Computed values

crystal & symmetry & system & method & IP (G0W0, most stable surface) [eV] & E_vac − E_CBM (G0W0, most stable face) [eV] \\
\hline
Ba2(PO4)I & Pbcm & (010) surface & band alignment in G0W0 (on r2SCAN's bands) & 7.72 & 1.20 \\
PbMgF4 & Cmc21 & (010) surface & band alignment in G0W0 (on r2SCAN's bands) & 10.05 & 1.91 \\